crystal & space group & case & functional & result \\
\hline
HfNiPb & F-43m & - & r²SCAN & lowest zone-centre optic mode frequency (negative when imaginary) 141.8 1/cm; average κ_L at room temperature 15.88 W/(m·K); orientation-averaged phonon thermal conductivity at room temperature for isotopically pure material 16.02 W/(m·K) \\
Al4GeO8 & C2/m, monoclinic & - & PBEsol & lowest zone-centre optic mode frequency (negative when imaginary) 166.8 1/cm; average ε_∞ 3.261; mean long-wavelength refractive index 1.806 \\
ordered Zn1.5Cd0.5OS & C2, monoclinic & +3% (001) biaxial strain, out-of-plane dimension fixed & r²SCAN & lowest zone-centre optic mode frequency (negative when imaginary) 83.26 1/cm \\
Y2CuAgSn & Amm2 & at 2 GPa & r²SCAN & lowest zone-centre optic mode frequency (negative when imaginary) 75.32 1/cm \\
AgYScAl & F-43m, cubic & - & LDA & lowest zone-centre optic mode frequency (negative when imaginary) 79.68 1/cm \\
V2RuNi3 & P4/mmm, tetragonal & - & r²SCAN & lowest zone-centre optic mode frequency (negative when imaginary) 101.3 1/cm \\
Sr2CaInN & P4/mmm, tetragonal & - & MACE-MPA-0 (machine-learned potential) & lowest zone-centre optic mode frequency (negative when imaginary) 55.53 1/cm \\
Y3OsZn2 & P4/mmm & - & optB88-vdW & lowest zone-centre optic mode frequency (negative when imaginary) 72.70 1/cm \\
TiMnRhGe & F-43m & - & r²SCAN & lowest zone-centre optic mode frequency (negative when imaginary) 215.0 1/cm \\
ordered In0.5Al0.5S & C2/m, monoclinic & - & PET-OMAD-S (machine-learned potential) & lowest zone-centre optic mode frequency (negative when imaginary) 44.03 1/cm \\
CaMgRh2N2 & Fmmm, orthorhombic & - & SevenNet-l3i5 (machine-learned potential) & lowest zone-centre optic mode frequency (negative when imaginary) 15.64 1/cm \\
Y4AgAl3 & Pmmm, orthorhombic & - & PET-OMAD-S (machine-learned potential) & lowest zone-centre optic mode frequency (negative when imaginary) 21.98 1/cm \\